Computed values

formula & symmetry & method & remark & result \\
\hline
InSc$_{2}$Zr & P4/mmm & SOGGA & - & volume of the conventional unit cell 88.84 Å³; number of formula units Z 1 \\
CoAl3 & P4/mmm & PBE & - & unit-cell volume 56.74 Å³; number of atoms in the cell 4 \\
SrO$_{4}$Cl$_{2}$ & Ccce & rVV10 & - & unit cell volume 447.1 Å³; number of atoms in the cell 28 \\
AgBiGe$_{2}$S$_{6}$ & C2/c & r²SCAN & - & cell volume (40 atoms) 947.2 Å³ \\
spinel MnRh$_{2}$O$_{4}$ & - & HSE06 & - & volume of the conventional unit cell 635.0 Å³; number of atoms in the cell 56; volume per atom 11.34 Å³ \\
Pt$_{2}$TiSi & Pnma & r²SCAN & - & unit cell volume (16 atoms) 243.2 Å³ \\
C15 NbCr2 & Fd-3m & PBEsol & - & volume of the conventional unit cell (24 atoms) 325.7 Å³; volume per atom 13.57 Å³ \\
Hf2GeSb3 & P-4m2 & mBEEF & - & unit cell volume 128.5 Å³; number of formula units Z 1; volume per atom 21.42 Å³ \\
Ga5Al3P8 & P3m1 & r²SCAN & - & unit cell volume 326.1 Å³; number of formula units Z 1 \\
MgZn$_{2}$As$_{2}$ & P$\bar{3}$m1 & HSE06 & - & unit cell volume 96.25 Å³; number of formula units Z 1 \\
Zr2Ti2VN5 & Imm2 & PET-OMat-S (machine-learned potential) & - & unit cell volume 211.8 Å³; number of formula units Z 2 \\
Ti$_{2}$NCl & P$\bar{6}$m2 & PET-OMat-S (machine-learned potential) & - & volume of the conventional unit cell 50.59 Å³; number of formula units Z 1 \\
Sc$_{2}$AgAuSn$_{2}$S$_{8}$ & Imm2 & PBEsol & - & volume of the unit cell (28 atoms) 602.6 Å³ \\
CaRuZn & Imma & r²SCAN & - & volume of the unit cell 215.7 Å³; number of formula units Z 4; volume per atom 17.97 Å³ \\
BaCuTeF & P4/nmm & SCAN & - & unit cell volume (Z = 2) 181.8 Å³; volume per atom 22.72 Å³ \\
Ca$_{2}$V$_{3}$O$_{8}$ & C2/m & PET-OMat-S (machine-learned potential) & - & unit cell volume (Z = 2) 326.5 Å³ \\
diamond cubic Sn & - & WC & - & unit cell volume 277.7 Å³; number of atoms in the cell 8 \\
Na$_{3}$MnO$_{4}$F$_{2}$ & C2 & r2SCAN+rVV10 & - & unit cell volume 278.8 Å³; number of formula units Z 2; volume per atom 13.94 Å³ \\
KIn(CO3)2 & R-3 & r²SCAN & - & unit cell volume (hexagonal axes, Z = 3) 395.7 Å³ \\
AlIn$_{3}$P$_{4}$ & P$\bar{4}$3m & PBE & - & unit cell volume 198.9 Å³; number of atoms in the cell 8 \\
rutile-type ZrO$_{2}$ & - & r²SCAN & - & volume of the conventional unit cell 77.16 Å³; number of atoms in the cell 6 \\
LaCeCu2Si2 & P-3m1 & SevenNet-0 (machine-learned potential) & - & cell volume V (6 atoms) 123.4 Å³ \\
NaNiF$_{3}$ & Pm$\bar{3}$m & r2SCAN+rVV10 & - & unit-cell volume 59.75 Å³; number of formula units Z 1 \\
HfNb3Sn2 & Amm2 & PBEsol & - & unit cell volume 230.9 Å³; number of formula units Z 2; volume per atom 19.24 Å³ \\
Cu$_{2}$CoIrS$_{4}$ & Pm & SevenNet-0 (machine-learned potential) & - & conventional cell volume 140.6 Å³; number of atoms in the cell 8 \\
TiWRuCu & P4mm & PET-OMat-S (machine-learned potential) & - & unit-cell volume 58.34 Å³; number of formula units Z 1; volume per atom 14.58 Å³ \\
AgInBi & Imm2 & PET-MAD-S 1.6 (machine-learned potential) & - & conventional cell volume (6 atoms) 148.9 Å³; volume per atom 24.82 Å³ \\
HfVN$_{2}$ & P$\bar{6}$m2 & r²SCAN & - & volume of the unit cell 47.93 Å³; number of formula units Z 1 \\
Ti$_{2}$MnF$_{9}$ & P$\bar{3}$m1 & HSE12 & - & unit cell volume 184.6 Å³; number of formula units Z 1; volume per atom 15.38 Å³ \\
LaAcPt$_{2}$Ge$_{6}$ & P4mm & r²SCAN & - & volume of the conventional unit cell (10 atoms) 207.1 Å³ \\
CaZn2F6 & P42/mnm & r²SCAN & - & volume of the conventional unit cell 231.1 Å³; number of formula units Z 2 \\
Mo$_{2}$VO$_{6}$ & P4$_{2}$/mnm & SevenNet-l3i5 (machine-learned potential) & doubtful: it relaxed to a cell whose proportions differ from the given one's by over 8% & volume of the conventional unit cell (Z = 2) 207.8 Å³ \\